DFT results

Crystal & Symmetry & Functional & Result \\
\hline
triclinic C$_{7}$NH$_{3}$Se & P1 & r2SCAN+D3(BJ) & unit cell volume 281.8 Å³; number of atoms in the cell 24 \\
orthorhombic GeS$_{4}$ & Fdd2 & r2SCAN+rVV10 & unit cell volume 4467 Å³; number of formula units Z 32 \\
hexagonal Mg$_{2}$Ga & P-62m & DFT (r2SCAN) & unit cell volume 119.3 Å³; number of formula units Z 2 \\
cubic La$_{4}$PoTe$_{3}$ & Pm-3m & DFT (PBEsol) & unit cell volume 265.8 Å³; number of formula units Z 1 \\
monoclinic VTaGe$_{4}$ & C2/m & DFT (r2SCAN) & unit cell volume (12 atoms) 183.9 Å³ \\
cubic Ca$_{2}$BrF$_{3}$ & Pn-3m & r2SCAN+D3(BJ)-ATM & unit cell volume 219.3 Å³; number of atoms in the cell 12 \\
HfZrPt & Fmmm & DFT (r2SCAN) & unit cell volume (24 atoms) 480.7 Å³ \\
ScTi4N6 & C2/m & DFT (r2SCAN) & unit cell volume 229.7 Å³; number of atoms in the cell 22 \\
stishovite (SiO2) & P42/mnm & SCAN & unit cell volume (6 atoms) 46.60 Å³; volume per atom 7.767 Å³ \\
hexagonal FeCo$_{3}$Ni$_{3}$ & P6$_{3}$/m & DFT (r2SCAN) & unit cell volume 150.0 Å³; number of formula units Z 2 \\
hexagonal LiZr$_{2}$Ta$_{3}$N$_{6}$ & P6$_{3}$/mcm & DFT (r2SCAN) & unit cell volume (Z = 2) 257.5 Å³ \\
hexagonal TaCo$_{6}$Si$_{6}$ & P6/mmm & DFT (r2SCAN) & unit cell volume 149.3 Å³; number of atoms in the cell 13; volume per atom 11.48 Å³ \\
NiCu5Al6 & Cmmm & r2SCAN+rVV10 & unit cell volume (Z = 2) 301.9 Å³; volume per atom 12.58 Å³ \\
Ca3Co2Te2O12 & P1 & r2SCAN+U & unit cell volume 224.6 Å³; number of formula units Z 1; volume per atom 11.82 Å³ \\
orthorhombic SrPdAuGe$_{2}$ & F222 & DFT (r2SCAN) & unit cell volume 412.0 Å³; number of formula units Z 4; volume per atom 20.60 Å³ \\
tetragonal HgGaAlTe$_{4}$ & I-4 & DFT (r2SCAN) & unit cell volume 460.5 Å³; number of atoms in the cell 14 \\
monoclinic Rb$_{2}$KNaCu$_{2}$P$_{2}$ & Pm & DFT (PBEsol) & unit cell volume (8 atoms) 207.4 Å³ \\
Na2Mg2US6 & C2/m & DFT (r2SCAN) & unit cell volume (Z = 2) 487.3 Å³; volume per atom 22.15 Å³ \\
tetragonal K$_{4}$BaTe$_{3}$ & I4/mcm & DFT (PBE) & unit cell volume 1315 Å³; number of atoms in the cell 32 \\
Mg4InSb & R-3m & DFT (PBEsol) & unit cell volume (hexagonal axes) 464.1 Å³; number of atoms in the cell 18 \\
orthorhombic VFe$_{2}$B$_{2}$ & Pmmn & DFT (r2SCAN) & unit cell volume (20 atoms) 186.8 Å³ \\
Ta2NbW3C3 & P3m1 & DFT (r2SCAN) & unit cell volume (Z = 1) 118.1 Å³ \\
tetragonal MgHgTe$_{2}$ & I-42d & DFT (r2SCAN) & unit cell volume (16 atoms) 553.6 Å³ \\
B1 cadmium telluride & - & DFT (PBEsol) & unit cell volume 214.2 Å³; number of atoms in the cell 8 \\
filled skutterudite NaCo4Sb12 & - & DFT (PBE) & unit cell volume (34 atoms) 772.1 Å³ \\
Si3C2 & Imm2 & DFT (PBE) & unit cell volume (20 atoms) 245.4 Å³ \\
trigonal SnGe$_{5}$ & P3m1 & DFT (PBEsol) & unit cell volume (Z = 1) 148.7 Å³ \\
orthorhombic Cs$_{2}$AuF & Cmcm & DFT (r2SCAN) & unit cell volume (16 atoms) 550.3 Å³; volume per atom 34.39 Å³ \\
LiPtTe & F-43m & DFT (r2SCAN) & unit cell volume 234.2 Å³; number of formula units Z 4 \\
monoclinic Al$_{4}$SiC$_{2}$ & Pm & DFT (r2SCAN) & unit cell volume (Z = 10) 925.4 Å³ \\
cubic InGe$_{7}$F$_{32}$ & I-43m & optB86b-vdW & unit cell volume 1262 Å³; number of formula units Z 2 \\
rock-salt lutetium bismuthide & - & WC & unit cell volume (8 atoms) 231.5 Å³ \\